First-principles data

crystal; symmetry; theory; remark; result
ScIr4Zn3; #229; r2SCAN; -; total spin moment per formula unit 0.00 μB
CuFeHf2O6; R3; PBE+U; -; net moment 5.0 μB/formula unit
Ca3SiO5; #186; r2SCAN; -; net magnetic moment 0.00 μB per formula unit
cubic antiperovskite Ba3BiN; -; PBE; -; total magnetic moment 0.00 μB per formula unit
KCuVN2; #115; HSE06; another spin order may be lower; total magnetic moment per formula unit 1.00 μB
La2Pd12Si7; #147; r2SCAN; -; net magnetic moment 0.00 μB/formula unit
Fe2Co3PtNi2; #160; revPBE; another spin order may be lower; total magnetic moment per formula unit 12.26 μ_B
LaCoNS; P63mc; r2SCAN+rVV10; -; total spin moment per formula unit 0.00 μB
K2Cr5S8; #166; PBE; -; total magnetic moment 16.00 μB per formula unit
LiCu2S2; #115; r2SCAN; -; total magnetic moment per formula unit 0.00 μ_B
Cu4SnP10; #160; HSE06; -; magnetic moment 0.00 μB per formula unit
RbGaF4; #88; r2SCAN; -; total magnetic moment 0.00 μB/formula unit
CdMn2S4; #227; PBEsol; not the ground state; total spin moment per formula unit 7.85 μB
Na4ZnPCl3; #194; r2SCAN; -; magnetic moment 0.00 μB/formula unit
K3AuO; Pm-3m; r2SCAN; -; total magnetic moment 0.00 μB/formula unit
Th3IrBe2Al3; #189; r2SCAN; -; magnetic moment 0.00 μB/formula unit